1. AgInGa$_2$ in P2$_1$/m, #11: DFT (r2SCAN) convex hull distance ΔE$_{hull}$ 106 meV atom⁻¹, cohesion energy 2.66 eV atom⁻¹, total DOS at the Fermi energy 0.35 per eV per atom, bare Sommerfeld coefficient 3.28 mJ/(mol K²), density 7.39 g/cm^3
2. K$_6$Na$_3$AlSb$_4$ in P6$_3$/mmc, #194: r²SCAN+rVV10 S$_{vib}$ at 50 K 101 J/(mol K), S$_{vib}$ at 100 K 260 J/(mol K), S$_{vib}$ at 200 K 472 J/(mol K), S$_{vib}$ at 298 K 605 J/(mol K), S$_{vib}$ at 600 K 846 J/(mol K), S$_{vib}$ at 1000 K 1022 J/(mol K)
3. TaRu$_3$ in P$\bar{6}$m2, #187: DFT (r2SCAN) S$_{vib}$ at 50 K 12.0 J/(mol K), S$_{vib}$ at 100 K 42.8 J/(mol K), S$_{vib}$ at 200 K 96.8 J/(mol K), S$_{vib}$ at 298 K 133.2 J/(mol K), S$_{vib}$ at 600 K 200.8 J/(mol K), S$_{vib}$ at 1000 K 251.6 J/(mol K)
4. non-crystalline SiH (atomic ratio Si:H = 73:27, density 2.068 g/cm³): r²SCAN+rVV10 (remark: a learned potential made the glass) phonon contribution to the entropy at 300 K 2.04 k_B per atom, zero-point vibrational energy 99.1 meV atom⁻¹